{"formula": "Sc2ZrGa", "sg": "No. 123", "xc": "DFT (r2SCAN)", "per-atom electron population of the occupied Ga(4p) states": 2.7, "centroid of the occupied Ga 4p PDOS (EF = 0) [eV]": -2.14}
{"formula": "HfZrTiPd4As4", "sg": "No. 6", "xc": "DFT (r2SCAN)", "per-atom electron population of the occupied Pd(4d) states": 9.2, "centroid of the occupied Pd 4d PDOS (EF = 0) [eV]": -3.73, "per-atom electron population of the occupied As(4s) states": 1.6, "centroid of the occupied As 4s PDOS (EF = 0) [eV]": -12.04, "per-atom electron population of the occupied As(4p) states": 3.7, "centroid of the occupied As 4p PDOS (EF = 0) [eV]": -4.12}
{"formula": "C9H9CuNO2S", "sg": "No. 2", "xc": "r2SCAN+rVV10", "per-atom electron population of the occupied C(2p) states": 2.7, "occupied C 2p band center relative to the valence band maximum [eV]": -5.75, "per-atom electron population of the occupied O(2p) states": 4.5, "occupied O 2p band center relative to the valence band maximum [eV]": -4.63, "per-atom electron population of the occupied S(3p) states": 4.4, "occupied S 3p band center relative to the valence band maximum [eV]": -2.62}
{"formula": "K2Na3LiI6", "sg": "No. 12", "xc": "r2SCAN+rVV10", "per-atom electron population of the occupied K(3p) states": 6.0, "occupied K 3p band center relative to the valence band maximum [eV]": -12.39, "per-atom electron population of the occupied I(5p) states": 5.7, "occupied I 5p band center relative to the valence band maximum [eV]": -0.89}
{"formula": "CsKWSe4", "sg": "No. 11", "xc": "r2SCAN+rVV10", "per-atom electron population of the occupied Cs(5p) states": 6.0, "occupied Cs 5p band center relative to the valence band maximum [eV]": -7.83, "per-atom electron population of the occupied K(3p) states": 6.0, "occupied K 3p band center relative to the valence band maximum [eV]": -13.28, "per-atom electron population of the occupied W(5d) states": 4.7, "per-atom electron population of the occupied Se(4p) states": 4.6}
{"formula": "Lu2OsAg", "sg": "No. 225", "xc": "DFT (r2SCAN)", "per-atom electron population of the occupied Ag(4d) states": 9.7, "centroid of the occupied Ag 4d PDOS (EF = 0) [eV]": -5.69}
{"formula": "Ta2MnCo9", "sg": "P4/mmm", "xc": "DFT (r2SCAN)", "per-atom electron population of the occupied Ta(5d) states": 4.1, "centroid of the occupied Ta 5d PDOS (EF = 0) [eV]": -3.42, "per-atom electron population of the occupied Mn(3d) states": 5.8, "centroid of the occupied Mn 3d PDOS (EF = 0) [eV]": -2.26, "per-atom electron population of the occupied Co(3d) states": 7.8, "centroid of the occupied Co 3d PDOS (EF = 0) [eV]": -2.33}
{"formula": "LiNpNSe", "sg": "No. 166", "xc": "DFT (r2SCAN)", "per-atom electron population of the occupied Se(4p) states": 4.9, "occupied Se 4p band center relative to the valence band maximum [eV]": -2.59}
{"formula": "Hf2Pd2GaSb", "sg": "No. 122", "xc": "DFT (r2SCAN)", "per-atom electron population of the occupied Ga(4p) states": 2.6, "occupied Ga 4p band center relative to the valence band maximum [eV]": -2.11, "per-atom electron population of the occupied Sb(5s) states": 1.5, "occupied Sb 5s band center relative to the valence band maximum [eV]": -10.29, "per-atom electron population of the occupied Sb(5p) states": 3.7, "occupied Sb 5p band center relative to the valence band maximum [eV]": -3.67}
{"formula": "YSc3Te2", "sg": "No. 12", "xc": "r2SCAN+rVV10", "per-atom electron population of the occupied Y(4d) states": 2.3, "per-atom electron population of the occupied Sc(3d) states": 1.9, "centroid of the occupied Sc 3d PDOS (EF = 0) [eV]": -1.17, "per-atom electron population of the occupied Te(5s) states": 1.7, "centroid of the occupied Te 5s PDOS (EF = 0) [eV]": -12.49, "per-atom electron population of the occupied Te(5p) states": 4.6}
{"formula": "C17H12FN3OS2", "sg": "No. 2", "xc": "r2SCAN+rVV10", "per-atom electron population of the occupied C(2p) states": 2.7, "occupied C 2p band center relative to the valence band maximum [eV]": -5.11, "per-atom electron population of the occupied H(1s) states": 0.7, "occupied H 1s band center relative to the valence band maximum [eV]": -5.87, "per-atom electron population of the occupied O(2p) states": 4.6, "occupied O 2p band center relative to the valence band maximum [eV]": -3.97}
{"formula": "Nb3Co4Ga2", "sg": "No. 164", "xc": "DFT (r2SCAN)", "per-atom electron population of the occupied Ga(4p) states": 2.6, "centroid of the occupied Ga 4p PDOS (EF = 0) [eV]": -3.60}
{"formula": "La2ZnTi3O10", "sg": "I-4m2", "xc": "DFT (r2SCAN)", "per-atom electron population of the occupied La(5d) states": 1.1, "occupied La 5d band center relative to the valence band maximum [eV]": -2.70, "per-atom electron population of the occupied La(4f) states": 0.2, "occupied La 4f band center relative to the valence band maximum [eV]": -1.64, "per-atom electron population of the occupied Zn(3d) states": 9.9, "occupied Zn 3d band center relative to the valence band maximum [eV]": -4.59}
{"formula": "CaMnZnH6", "sg": "No. 194", "xc": "DFT (r2SCAN)", "per-atom electron population of the occupied Mn(3d) states": 6.2, "occupied Mn 3d band center relative to the valence band maximum [eV]": -2.13, "per-atom electron population of the occupied Zn(3d) states": 10, "occupied Zn 3d band center relative to the valence band maximum [eV]": -8.00, "per-atom electron population of the occupied H(1s) states": 1.4, "occupied H 1s band center relative to the valence band maximum [eV]": -5.71}
{"formula": "TiTaPd4", "sg": "P4/mmm", "xc": "DFT (r2SCAN)", "per-atom electron population of the occupied Ti(3d) states": 2.7, "centroid of the occupied Ti 3d PDOS (EF = 0) [eV]": -2.08, "per-atom electron population of the occupied Ta(5d) states": 3.7, "centroid of the occupied Ta 5d PDOS (EF = 0) [eV]": -3.17, "per-atom electron population of the occupied Pd(4d) states": 9.2, "centroid of the occupied Pd 4d PDOS (EF = 0) [eV]": -3.48}
{"formula": "TlCe4S8", "sg": "No. 12", "xc": "r2SCAN+rVV10", "per-atom electron population of the occupied S(3p) states": 4.5, "centroid of the occupied S 3p PDOS (EF = 0) [eV]": -2.42}